We ran r²SCAN on cerium silicide (CeSi5) in Immm, #71 and found that its total spin moment per formula unit is 0.00 μB.
We ran r²SCAN on SrNiF6 in P42/mcm and found that its total spin moment per formula unit is 0.00 μB.